With DFT (r2SCAN), we obtain for CeHPo (space group No. 187) an electron mass (in the ab plane) of 18 m_e and an electron mass (along c) of 6.5 m_e. Calculations on Ca$_{2}$Pt$_{2}$Si (space group No. 15) with DFT (r2SCAN) yield a mean Bader basin volume (Ca) of 13.8 Å³, a mean Bader basin volume (Pt) of 28.4 Å³ and a mean Bader basin volume (Si) of 19.0 Å³.